Calculated properties

formula  symmetry  system  theory  result
Na3OsO4(OH)2  P2_1/m, #11  -  r2SCAN  elastic constant (C11) 72.1 GPa; elastic constant (C12) 29.9 GPa; elastic constant (C13) 34.8 GPa; elastic constant (C22) 59.6 GPa; elastic constant (C23) 23.7 GPa; elastic constant (C33) 101 GPa
Rb4IrSbCl12  P4/mmm, #123  121Sb nuclear gamma resonance (NGR) spectrum  r2SCAN+rVV10  isomer shift against InSb (Sb) 1.67 mm/s; quadrupole coupling (Sb) -0.36 mm/s; field gradient Vzz (Sb) 0.82 ×10²¹ V/m²; field gradient's asymmetry (Sb) 0.00